orthorhombic Mg2Rh3Al [Cmmm] by r²SCAN => total magnetic moment 0.00 μB per formula unit